| formula | symmetry | case | theory | result |
|---|---|---|---|---|
| Cr2Ta3 | I4/mmm, tetragonal | +3.6% biaxial strain in the (001) plane, other dimensions held | DFT (PBEsol) | near-Fermi-level density of states (DOS, window half-width ≈ 0.2 eV) 1.210 states/eV per atom; strain energy 57.50 meV/atom; direction-averaged in-plane stress σ_ip (positive for tension) 15.80 GPa |
| Li3Mg | Pm-3m, cubic | on the lattice of MgGa3 | DFT (PBEsol) | near-Fermi-level density of states (DOS, window half-width ≈ 0.2 eV) 0.445 states/eV per atom |
| BaAuGe3 | I4mm | - | rev-vdW-DF2 | near-Fermi-level density of states (DOS, window half-width ≈ 0.2 eV) 0.274 states/eV per atom |
| OsLaGe3 | I4mm, tetragonal | - | optB88-vdW+U | near-Fermi-level density of states (DOS, window half-width ≈ 0.2 eV) 0.406 states/eV per atom |